[r2SCAN+rVV10] YbBiBr₆ in R3: field gradient Vzz (Bi) = 0.78 ×10²¹ V/m², field gradient's asymmetry (Bi) = 0.09, quadrupole coupling size (Bi) = 7.96 MHz, highest NQR line (Bi) = 1.33 MHz
[r²SCAN] MgGa₂Al₃ in C2/m: interband ε2 (3 eV) = 7.6, interband ε2 (5 eV) = 1.5
[HSE06 + SOC] BaSn₃Te₄ in Cmmm, holes: Seebeck coefficient at 300 K (doping 1e+18 per cm³) = 234 μV/K, Seebeck coefficient at 300 K (doping 1e+19 per cm³) = 105 μV/K, Seebeck coefficient at 300 K (doping 1e+20 per cm³) = 102 μV/K, Seebeck coefficient at 300 K (doping 1e+21 per cm³) = 50 μV/K
[r2SCAN+rVV10] melt-quenched amorphous As₃₁Te₂₉Se₄₀ (at.%) (remark: a learned potential made the glass): density = 4.869 g/cm³, Young's modulus = 15.115 GPa, mean coordination = 2.367, mean bond length = 2.533 Å, formation energy = 0.024 eV/atom
[r2SCAN+rVV10] Na3Tl2TaSe6 in C2/m: electrons per atom (filled shells, Tl 6s) = 1.5, band centre from the Fermi level (filled shells, Tl 6s) = -5.29 eV, electrons per atom (filled shells, Tl 6p) = 1.3, electrons per atom (filled shells, Ta 5d) = 3.6, electrons per atom (filled shells, Se 4p) = 4.7, band centre from the Fermi level (filled shells, Se 4p) = -2.51 eV
[r²SCAN] TaMnSi in P-62m: log moment slope with log volume = 2.38, hydrostatic bulk modulus = 170 GPa
[r²SCAN] brannerite-type zinc metavanadate in C2/m: hole mass (at 6° from a) = 0.98 m_e, hole mass (at 6° from the normal to the ab plane) = 1.4 m_e, hole mass (along b) = 3.8 m_e
[HSE06] Pb₂Zn₄SSe₅ in Cm: volume = 26.7 Å³/atom
[r²SCAN] ErAuAl in Pnma: interband ε2 (3 eV) = 9.1, interband ε2 (5 eV) = 8.6
[PET-OMAD-S (machine-learned potential)] Ti3Mo5 in C2: formation energy = -0.15 eV/atom
[r2SCAN with HSE06 band edges] crystalline NbOs on amorphous HfO2 with 7 O/nm² between them (remark: a learned potential made the glass; doubtful): hole barrier = 3.528 eV
[r²SCAN] HfOSe in P213: elastic constant (C11) = 215 GPa, elastic constant (C12) = 104 GPa, elastic constant (C44) = 65.3 GPa
[r²SCAN] BaNi₂Ir in R3m: formation energy = -0.12 eV/atom
[r²SCAN] Y₃NiGe₃ in C2/m: volume = 20.6 Å³/atom
[r2SCAN+rVV10] C12H24CaCl2N6O7 in C2: field gradient Vzz (Ca) = -1.61 ×10²¹ V/m², field gradient's asymmetry (Ca) = 0.18, quadrupole coupling size (Ca) = 1.59 MHz, highest NQR line (Ca) = 0.339 MHz, field gradient Vzz (Cl) = -2.37 ×10²¹ V/m², field gradient's asymmetry (Cl) = 0.90
[r²SCAN] TaPd3Zn2 in P4/mmm: mean Bader charge (Ta) = 1.03 e, mean Bader charge (Pd) = -0.64 e, mean Bader charge (Zn) = 0.44 e
[r²SCAN] FeB-type manganese monoboride in Pnma: formation energy = -0.47 eV/atom [lab value: formation enthalpy = -75.31 kJ/mol (298 K)]
[r²SCAN] La₂IrGa₁₀ in I4/mmm: field gradient Vzz (La) = 4.48 ×10²¹ V/m², field gradient's asymmetry (La) = 0.00, quadrupole coupling size (La) = 22.3 MHz, highest NQR line (La) = 4.78 MHz
[r²SCAN] B27 titanium monosilicide, no spin: density = 4.28 g/cm³, cohesive energy = 5.47 eV/atom, states at Fermi level = 0.244 per eV per atom [lab value: TiSi (Pnma): density = 4.21 g/cm³ (X-ray)]
[r²SCAN] LaPd₂SnAs in P4/nmm: permittivity at 633 nm (ε1) = -0.48, permittivity at 633 nm (ε2) = 14
[r²SCAN] KEuPd₄ in F-43m: mean Bader charge (K) = 0.67 e, mean Bader charge (Eu) = 1.38 e, mean Bader charge (Pd) = -0.51 e
[r2SCAN+rVV10] K(O₂)₄ in P1: energy above hull = 17 meV/atom, cohesive energy = 3.00 eV/atom, density = 2.01 g/cm³
[HSE06] HfSiO4 in I41/amd, F on O's site next to Y on Hf's site (remark: the host may rearrange around F_O–Y_Hf(-2)): transition level above valence band (0/-2) = 5.84 eV, transition level below conduction band (0/-2) = 1.40 eV
[r2SCAN+rVV10] hexagonal K₃Bi(10-10) with an orthorhombic Pd₃S(110) overlayer (remark: this method failed a lab check: work of separation): work of separation = 1.14 J/m²